Simulation summary

tetragonal As2 Ce1 La1 O2 Os2 (P4mm) was studied in HSE, where its largest unsigned sphere-projected magnetic moment among cerium sites equals 0.92 Bohr magnetons. triclinic Br6 Na2 Tl1 V1 (P1) was studied in HSE, where its largest unsigned sphere-projected magnetic moment among vanadium sites equals 1.85 Bohr magnetons. Within HSE, monoclinic Cu1 Fe1 O8 P2 (P2_1/m) is found to have a largest unsigned sphere-projected magnetic moment among iron sites of 4.03 Bohr magnetons.